crystal & symmetry & functional & result \\
\hline
Zn$_{5}$Cu$_{3}$La$_{2}$ & P$\bar{4}$m2, tetragonal & r2SCAN & ⟨V$_{Bader}$⟩(La) 22.6 Å^3; ⟨V$_{Bader}$⟩(Cu) 16.8 Å^3; ⟨V$_{Bader}$⟩(Zn) 17.8 Å^3 \\
AgPtSr$_{3}$ & P2$_{1}$/c, monoclinic & r2SCAN & ⟨V$_{Bader}$⟩(Sr) 25.8 Å^3; ⟨V$_{Bader}$⟩(Pt) 43.7 Å^3; ⟨V$_{Bader}$⟩(Ag) 47.7 Å^3 \\
Sc2Hf3Zn2 & R3m & r2SCAN & ⟨V$_{Bader}$⟩(Sc) 12.8 Å^3; ⟨V$_{Bader}$⟩(Hf) 22.8 Å^3; ⟨V$_{Bader}$⟩(Zn) 23.9 Å^3 \\
Al$_{11}$S$_{16}$ & P$\bar{4}$m2, tetragonal & r2SCAN & ⟨V$_{Bader}$⟩(Al) 5.0 Å^3; ⟨V$_{Bader}$⟩(S) 27.5 Å^3 \\
AgSe & P$\bar{1}$, triclinic & r2SCAN & ⟨V$_{Bader}$⟩(Ag) 20.7 Å^3; ⟨V$_{Bader}$⟩(Se) 26.0 Å^3 \\
TmNiAl4 & Cmcm & r2SCAN & ⟨V$_{Bader}$⟩(Tm) 16.0 Å^3; ⟨V$_{Bader}$⟩(Ni) 27.5 Å^3; ⟨V$_{Bader}$⟩(Al) 14.1 Å^3 \\
Ag5Zn6Al & Immm & r2SCAN & ⟨V$_{Bader}$⟩(Ag) 17.8 Å^3; ⟨V$_{Bader}$⟩(Zn) 13.9 Å^3; ⟨V$_{Bader}$⟩(Al) 12.6 Å^3 \\
La2PtAu3Sn4 & P-4m2 & r2SCAN & ⟨V$_{Bader}$⟩(La) 24.2 Å^3; ⟨V$_{Bader}$⟩(Pt) 25.2 Å^3; ⟨V$_{Bader}$⟩(Au) 26.4 Å^3; ⟨V$_{Bader}$⟩(Sn) 22.1 Å^3 \\
GaLa$_{7}$Cl$_{12}$ & R$\bar{3}$, rhombohedral & r2SCAN+rVV10 & ⟨V$_{Bader}$⟩(La) 23.8 Å^3; ⟨V$_{Bader}$⟩(Ga) 33.5 Å^3; ⟨V$_{Bader}$⟩(Cl) 33.2 Å^3 \\
RhCsP$_{2}$S$_{7}$ & C2, monoclinic & r2SCAN+rVV10 & ⟨V$_{Bader}$⟩(Cs) 37.1 Å^3; ⟨V$_{Bader}$⟩(Rh) 14.2 Å^3; ⟨V$_{Bader}$⟩(P) 10.5 Å^3; ⟨V$_{Bader}$⟩(S) 28.4 Å^3 \\
SbP4O12 & C2/c & r2SCAN & ⟨V$_{Bader}$⟩(Sb) 11.9 Å^3; ⟨V$_{Bader}$⟩(P) 3.0 Å^3; ⟨V$_{Bader}$⟩(O) 16.7 Å^3 \\
perovskite-type NbRbO$_{3}$ & Amm2, orthorhombic & r2SCAN & ⟨V$_{Bader}$⟩(Rb) 19.6 Å^3; ⟨V$_{Bader}$⟩(Nb) 9.6 Å^3; ⟨V$_{Bader}$⟩(O) 13.3 Å^3 \\